Sn$_{2}$Mo$_{15}$S$_{19}$ [P6$_{3}$/m] / r2SCAN / energy above hull 46 meV/atom / cohesive energy 4.81 eV/atom / states at Fermi level 0.43 per eV per atom / unenhanced Sommerfeld coefficient 36.4 mJ/(mol K²) / density 5.30 g/cm³ / formation energy with spin-orbit coupling -0.725 eV/atom
PdSn4 with Pb on 6 of 16 Sn sites / r2SCAN / volume change on forming from the elements -2.00 % / heat of formation -0.210 eV/atom / energy above competing phases 0.041 eV/atom
Mg2Zn2Al [P4/mbm] / r2SCAN / energy above hull 62 meV/atom / cohesive energy 2.04 eV/atom / states at Fermi level 0.34 per eV per atom / unenhanced Sommerfeld coefficient 4.00 mJ/(mol K²) / density 3.79 g/cm³
L10 CoNi, optimized from a Cmmm geometry / PBEsol+DMFT / electronic heat capacity coefficient γ 39.88 mJ/(mol K²)
Pt$_{3}$Ni$_{4}$ [R$\bar{3}$m] / PBEsol+DMFT / electronic heat capacity coefficient γ 98.14 mJ/(mol K²)
LaY$_{3}$B$_{24}$ [P4/mmm] / r2SCAN / energy above hull 10 meV/atom / cohesive energy 6.39 eV/atom / states at Fermi level 0.12 per eV per atom / unenhanced Sommerfeld coefficient 7.6 mJ/(mol K²) / density 3.99 g/cm³
PtSe$_{4}$ [P2$_{1}$/c] / r2SCAN+rVV10 / isochoric heat capacity (50 K) 42.0 J/(mol K) / isochoric heat capacity (100 K) 84.5 J/(mol K) / isochoric heat capacity (200 K) 111.5 J/(mol K) / isochoric heat capacity (298 K) 118.5 J/(mol K) / isochoric heat capacity (600 K) 123.0 J/(mol K) / isochoric heat capacity (1000 K) 124.0 J/(mol K)
Ta$_{6}$RhAu [Pm$\bar{3}$] / r2SCAN / energy above hull 27 meV/atom / cohesive energy 7.29 eV/atom / states at Fermi level 0.79 per eV per atom / unenhanced Sommerfeld coefficient 14.88 mJ/(mol K²) / density 16.62 g/cm³ / formation energy with spin-orbit coupling -0.232 eV/atom